First-principles data

## TaNi2Se2S(10-1) surface (P2_1/m, #11), ISPIN = 1
r2SCAN+rVV10 results
γ_surf: 0.2 J/m²

## Fe4RuSi5 (R-3m), (10-17) surface, no spin
PBEsol results
γ_surf: 2.2 J/m²

## Sc2Se2Te(100) surface (Immm, #71), 5.9 Å thick
PET-OMAD-S (machine-learned potential) results
γ_surf: 0.9 J/m²

## Ni5P4 (P3m1), (20-21) surface, no spin
r2SCAN results
γ_surf: 0.9 J/m²

## Mn3Co4Ge (manganese cobalt germanide) (R-3m, #166), (01-12) slab
r2SCAN results
γ_surf: 2.4 J/m²

## NbRhSn half-Heusler(311) surface
r2SCAN+rVV10 results
remark: may be polar
γ_surf: 2.4 J/m²

## Y2ReO5 (yttrium rhenium oxide) (I4/m, #87), (301) slab
r2SCAN results
γ_surf: 1.1 J/m²

## MgZrNb2O8 (magnesium zirconium niobium oxide) (P2, #3), (101) slab
r2SCAN results
γ_surf: 1.7 J/m²